Computed values

α-quartz silica, B-on-Si substitution paired with the O vacancy (BSi–VO) / hybrid DFT (HSE06) / pairing energy (p-type limit, E_F = E_v, > 0 is attractive) 2.64 eV / pairing energy (E_F = E_v + E_g/2, > 0 is attractive) 1.92 eV / pairing energy (n-type limit, E_F = E_c, > 0 is attractive) -0.19 eV / pairing energy (neutral defects, > 0 is attractive) 3.18 eV
ordered Mg0.5Zn0.5Se (P3m1, no. 156) / r2SCAN+rVV10 / rms displacement of Mg along c at 298 K 0.121 Å / r.m.s. amplitude of thermal vibration of Mg transverse to the c-axis at T = 298 K 0.122 Å / rms displacement of Zn along c at 298 K 0.120 Å / r.m.s. amplitude of thermal vibration of Zn transverse to the c-axis at T = 298 K 0.120 Å / rms displacement of Se along c at 298 K 0.106 Å / r.m.s. amplitude of thermal vibration of Se transverse to the c-axis at T = 298 K 0.109 Å
Sr8ON4 (F-43m, no. 216) / DFT (r2SCAN) / E_g (r2SCAN, no SOC) 0.56 eV
P-6m2 MoP(10-10) on R3m BaTiO3(11-20) / r2SCAN+rVV10 / shortest interfacial contact distance 1.62 Å / interface dipole 1.84 eV